Computed values

crystal & symmetry & theory & result \\
\hline
Ca₄BiBr₅ & #12 & HSE06 & unit cell volume (20 atoms) 697.6 Å³ \\
CaTi₄S₈ & #166 & r²SCAN & cell volume V (hexagonal axes) 826.4 Å³; number of formula units Z 3 \\
Ti₂Sb & #194 & SCAN & cell volume (6 atoms) 107.6 Å³; volume per atom 17.94 Å³ \\
Ag₂Te₃ & #43 & PBEsol & unit cell volume 1151 Å³; number of atoms in the cell 40 \\
Li₂FeInO₄ & #119 & r²SCAN+U & unit cell volume 159.8 Å³; number of atoms in the cell 16; volume per atom 9.990 Å³ \\
VW & #221 & BEEF-vdW & cell volume 29.36 Å³; number of formula units Z 1; volume per atom 14.68 Å³ \\
HgVAsO₆ & #149 & r²SCAN & volume of the conventional unit cell 104.1 Å³; number of atoms in the cell 9; volume per atom 11.57 Å³ \\
AgSb₂GaSe₅ & #156 & PBE+D3(BJ) & unit cell volume 209.5 Å³; number of atoms in the cell 9 \\
Cd₂MgS₂Se & #119 & PBEsol & conventional cell volume 300.9 Å³; number of atoms in the cell 12; volume per atom 25.07 Å³ \\
ThTlPb₄ & #123 & r²SCAN+rVV10 & unit-cell volume (12 atoms) 355.3 Å³ \\
SnS₂ & #58 & rVV10 & unit cell volume 163.1 Å³; number of atoms in the cell 6 \\
KCO₂H & #63 & MACE-MPA-0+D3(BJ) (machine-learned potential) & unit cell volume 288.6 Å³; number of atoms in the cell 20 \\
pyrite-type MgSe2 & Pa-3 & PET-OMAD-S (machine-learned potential) & volume of the conventional unit cell (12 atoms) 264.7 Å³ \\
Y₅Ru₂Rh & #140 & r²SCAN & unit cell volume (32 atoms) 759.0 Å³ \\
K3Y2ScO6 & C2/m & r²SCAN & cell volume 365.3 Å³; number of atoms in the cell 24 \\
LiMgPdAl & #216 & r²SCAN & cell volume 242.4 Å³; number of atoms in the cell 16 \\
RbCu₂F₇ & #13 & r²SCAN & unit cell volume (Z = 2) 264.0 Å³; volume per atom 13.20 Å³ \\
Nb₂GaC & #166 & r²SCAN & cell volume V (hexagonal axes) 175.1 Å³; number of atoms in the cell 12 \\
CuInGa₃ & #11 & r²SCAN & volume of the unit cell (Z = 2) 178.0 Å³ \\
Ca₅Ir₂ICl & #41 & r²SCAN & cell volume V 1030 Å³; number of atoms in the cell 36 \\
Pd₃Cu₂ & #123 & r²SCAN & volume of the unit cell 136.1 Å³; number of atoms in the cell 10; volume per atom 13.61 Å³ \\
shandite Rh₃Sn₂S₂ & - & r²SCAN & conventional cell volume (hexagonal axes) 373.2 Å³; number of formula units Z 3; volume per atom 17.77 Å³ \\
K₄LiSn₂N₃ & #1 & r²SCAN & unit cell volume 586.2 Å³; number of formula units Z 2; volume per atom 29.31 Å³ \\
Ta₂V₂CrRh & #10 & PBEsol & unit cell volume (Z = 1) 86.51 Å³; volume per atom 14.42 Å³ \\
A15 Nb₃Ge & - & vdW-DF-cx & conventional cell volume (8 atoms) 133.5 Å³ \\
HfZrSi2SeS & P4mm & r²SCAN+rVV10 & cell volume V (6 atoms) 105.8 Å³ \\
Ta₂W₂Cu & #139 & optB86b-vdW & unit cell volume (Z = 2) 159.4 Å³ \\
MnFe2Co8Ni & Cmm2 & PBE & conventional cell volume (24 atoms) 268.5 Å³; volume per atom 11.19 Å³ \\
CaCr₂O₄ & #227 & PBE & unit cell volume 664.2 Å³; number of formula units Z 8 \\
Ba₄SbTe₂I & #139 & PBEsol & unit cell volume (16 atoms) 677.3 Å³ \\
TiTaNbC₃ & #107 & PET-OMat-S (machine-learned potential) & unit cell volume (12 atoms) 131.9 Å³; volume per atom 10.99 Å³ \\
SbTe₄ & #124 & PBEsol & volume of the conventional unit cell 307.8 Å³; number of atoms in the cell 10; volume per atom 30.78 Å³ \\